La5RhSb2 (Pnma) was studied in r2SCAN+rVV10, where its average volume per atom equals 30.9 Å³ per atom. Within DFT (r2SCAN), MgCN2 (R-3m) (-1% uniaxial strain along [11-20]) is found to have an average volume per atom of 10.7 Å³ per atom.